DFT results

orthorhombic V3C (Pnma, orthorhombic) by r2SCAN+rVV10 -> unit cell volume 173.1 Å³, number of atoms in the cell 16
orthorhombic CoB (cobalt monoboride) (Cmcm, orthorhombic) by r²SCAN -> volume of the unit cell (Z = 4) 61.04 Å³
monoclinic ThTe2I2 (C2/m, monoclinic) by r2SCAN+rVV10 -> cell volume V (20 atoms) 802.0 Å³, volume per atom 40.10 Å³
tetragonal Ba2PdAg3Ga4 (P-4m2, tetragonal) by PET-OMat-S (machine-learned potential) -> conventional cell volume 237.3 Å³, number of atoms in the cell 10
Nb (niobium) by MACE-MPA-0 (machine-learned potential) -> unit cell volume 36.50 Å³, number of atoms in the cell 2
hexagonal Hf3Co2Ga3 (P-62m, hexagonal) by r²SCAN -> volume of the unit cell 128.9 Å³, number of formula units Z 1
monoclinic InGa3AlAs3Sb2 (Cm, monoclinic) by PBEsol -> cell volume V (40 atoms) 1048 Å³, volume per atom 26.20 Å³
orthorhombic Mn5CP2 (Cmcm, orthorhombic) by r2SCAN+rVV10 -> cell volume V 412.2 Å³, number of formula units Z 4
tetragonal TiNi4 (I4/m, tetragonal) by r²SCAN -> volume of the conventional unit cell (Z = 2) 112.9 Å³, volume per atom 11.29 Å³
LiAlGe (F-43m) by r²SCAN -> unit-cell volume 212.7 Å³, number of formula units Z 4
CuGa2PS2 (I-4m2) by PBEsol -> cell volume V 226.4 Å³, number of formula units Z 2
monoclinic In2Ga3AlAs6 (Cm, monoclinic) by PET-MAD-S 1.6 (machine-learned potential) -> unit-cell volume 591.5 Å³, number of atoms in the cell 24
NaBa3O (Amm2) by r²SCAN -> unit cell volume 471.9 Å³, number of atoms in the cell 10
tetragonal MoNi3Al2 (P4/mmm, tetragonal) by HSE06 -> cell volume V 72.11 Å³, number of formula units Z 1, volume per atom 12.02 Å³
orthorhombic B4N3P (Pmm2, orthorhombic) by GFN1-xTB (tight binding) -> unit cell volume (Z = 1) 80.87 Å³, volume per atom 10.11 Å³
Na2MgTeS4 (Imma) by r²SCAN -> cell volume (Z = 4) 667.5 Å³, volume per atom 20.86 Å³
rhombohedral Ti2InS (R3m, rhombohedral) by r2SCAN+SOC -> cell volume V (hexagonal axes) 212.1 Å³, number of atoms in the cell 12, volume per atom 17.68 Å³
monoclinic Ag3InGa2O6 (C2/m, monoclinic) by MACE-MPA-0 (machine-learned potential) -> volume of the conventional unit cell (Z = 2) 322.3 Å³, volume per atom 13.43 Å³
monoclinic In3Bi3Te5Se (Cm, monoclinic) by PET-OMAD-S (machine-learned potential) -> unit cell volume 766.5 Å³, number of formula units Z 2
tetragonal AgIn3P2Se2 (P-4m2, tetragonal) by r2SCAN+rVV10 -> unit-cell volume (8 atoms) 212.2 Å³
monoclinic FeCoB8 (P2/m, monoclinic) by r²SCAN -> conventional cell volume (10 atoms) 71.70 Å³, volume per atom 7.170 Å³
tetragonal ScW (P4/nmm, tetragonal) by r²SCAN -> volume of the unit cell (Z = 2) 79.11 Å³
C14 HfAl2 (P63/mmc) by MACE-MPA-0 (machine-learned potential) -> cell volume V 208.5 Å³, number of formula units Z 4, volume per atom 17.38 Å³
rhombohedral Co3VSe4 (R3m, rhombohedral) by r²SCAN -> volume of the conventional unit cell (hexagonal axes) 500.6 Å³, number of atoms in the cell 24
LiCuS (P4/nmm) by r2SCAN+rVV10 -> conventional cell volume (Z = 2) 85.20 Å³
cubic Na2MnH6 (Fm-3m, cubic) by SevenNet-0 (machine-learned potential) -> unit cell volume (36 atoms) 374.2 Å³
orthorhombic W5Ni6Pd7 (Pmmm, orthorhombic) by r²SCAN -> unit-cell volume 486.7 Å³, number of atoms in the cell 36, volume per atom 13.52 Å³
monoclinic Si8C6SnGe (Pm, monoclinic) by r²SCAN -> cell volume V 203.8 Å³, number of formula units Z 1
tetragonal yttrium disilicide by r²SCAN -> unit cell volume (12 atoms) 230.3 Å³
tetragonal W2GaSi3 (P4mm, tetragonal) by mBEEF -> conventional cell volume (6 atoms) 81.55 Å³
orthorhombic Sc5As4Te (Immm, orthorhombic) by r²SCAN -> unit-cell volume (Z = 2) 429.4 Å³
orthorhombic PbGa2S2Se2 (Cccm, orthorhombic) by r2SCAN+rVV10 -> cell volume 688.7 Å³, number of formula units Z 4, volume per atom 24.60 Å³